Computed values

crystal	symmetry	method	result
ZrMnAl	Amm2	DFT-r2SCAN	unit cell volume 414.2 Å³; number of atoms in the cell 24
Al8Cr4Dy	#139	DFT-r2SCAN	unit cell volume 420.7 Å³; number of atoms in the cell 26; volume per atom 16.18 Å³
KRb2S4W	#121	DFT-r2SCAN	unit cell volume 494.3 Å³; number of atoms in the cell 16
Ba2Cu	#62	r²SCAN+rVV10	unit cell volume 526.2 Å³; number of atoms in the cell 12
HgZrTe2	P63/mmc	DFT-r2SCAN	unit cell volume (8 atoms) 262.4 Å³
NSZr2	#194	DFT-r2SCAN	unit cell volume (Z = 2) 120.0 Å³
Nb5Mn	P4/mmm	DFT-r2SCAN	unit cell volume (6 atoms) 100.5 Å³
La2SiO5	I41/amd	DFT-r2SCAN	unit cell volume (32 atoms) 547.3 Å³
AlLuO3	#74	DFT-r2SCAN	unit cell volume 198.4 Å³; number of atoms in the cell 20
As4Ca3In2	#12	PET-OMat-S (machine-learned potential)	unit cell volume (18 atoms) 516.5 Å³
BaCuAsF	P4/nmm	DFT-PBEsol	unit cell volume (8 atoms) 157.6 Å³
zinc-blende GaSb	F-43m	PET-OMat-S (machine-learned potential)	unit cell volume 240.1 Å³; number of atoms in the cell 8
Al2O6ScY	#14	SevenNet-0+D3(BJ) (machine-learned potential)	unit cell volume (Z = 2) 228.9 Å³
In5N4P	#119	MACE-MPA-0 (machine-learned potential)	unit cell volume (Z = 2) 357.2 Å³; volume per atom 17.86 Å³
GeSe2	#43	HSE06+D3	unit cell volume 2007 Å³; number of atoms in the cell 72
GeLiNO	#59	DFT-r2SCAN	unit cell volume 69.25 Å³; number of atoms in the cell 8
CClSr	#164	r²SCAN+rVV10	unit cell volume 211.6 Å³; number of formula units Z 2
O2Zr	#61	DFT-PBE	unit cell volume (24 atoms) 326.1 Å³
CaLaIrCo	Amm2	vdW-DF-cx	unit cell volume 181.6 Å³; number of atoms in the cell 8
R8 Si	R-3	SCC-DFTB (tight binding)	unit cell volume (hexagonal axes) 435.9 Å³; number of atoms in the cell 24
BiMg14Si	#38	PET-OMAD-S (machine-learned potential)	unit cell volume 711.9 Å³; number of atoms in the cell 32
Cl2Mg5N2Te	#139	r²SCAN+rVV10	unit cell volume (20 atoms) 350.8 Å³
BGa2P3	#44	PET-MAD-S 1.6 (machine-learned potential)	unit cell volume 203.7 Å³; number of formula units Z 2
B3Os7	#186	DFT-r2SCAN	unit cell volume (20 atoms) 234.4 Å³